Computed values

1. Na₂MoS₄ (space group P2₁/m): r²SCAN+rVV10 mh* along b 0.80 mₑ, hole effective mass at 16° from the a axis 2.0 mₑ, valence-band hole effective mass at an angle of 16° to the reciprocal axis c* 4.5 mₑ
2. C10H9NO3 (space group P-1): r²SCAN+rVV10 hole effective mass at 3° from the a axis 6.3 mₑ, mh* (21° from b) 7.1 mₑ, valence-band hole effective mass at an angle of 18° to the reciprocal axis c* 13 mₑ
3. RbNaNpCl₅ (space group C2/c): r²SCAN+rVV10 hole effective mass mh* at 8° from [001] 4.8 mₑ, hole eff. mass (8° from bc-plane normal) 20 mₑ
4. TlCoCrSe₃ (space group P2₁/m): DFT-r2SCAN hole mass along the a-axis 0.37 mₑ, mh* along b 1.0 mₑ, effective mass of holes along c* 23 mₑ
5. K2SeO4 (space group Fddd): DFT-r2SCAN c-axis hole mass mh,c 6.6 mₑ, mh* along b 10 mₑ, hole mass along the a-axis 18 mₑ